IrPt₄ (I4/m, #87), ε_[110] = +1%, uniaxial | HSE | lowest optical phonon at the zone centre (negative if imaginary) 81.00 cm⁻¹
LiFeF6 (R-3) | DFT-LDA | largest spin moment on one atom 2.274 μB
La₃CrWO₆S₃ (P6₃/m, #176), T = 600 K | r²SCAN | cubic forces at classical thermal displacements percent of harmonic 21 | four phonon percent of heat carrying phonons scattering 10 | tunnelling percent of conductivity 22
trigonal SrZn₂P₂(10-11) covered by orthorhombic perovskite SrNbO₃(010) | r2SCAN+rVV10 | shortest distance across 2.55 Å | interface dipole -1.01 eV